We ran HSE06+SOC on electrons as charge carriers in Ag$_{2}$GeTe$_{2}$Se [Cmc2$_{1}$] and found that its maximum PF/τ at 300 K is 6.3 ×10¹⁰ W/(m K² s), its maximum PF/τ at 600 K is 14 ×10¹⁰ W/(m K² s) and its maximum PF/τ at 900 K is 18 ×10¹⁰ W/(m K² s).

We ran PET-MAD-S 1.6 (machine-learned potential) on Cu4TiGeS6 [Cm, #8] and found that its θ$_{D}$ from elastic constants is 302.2 K.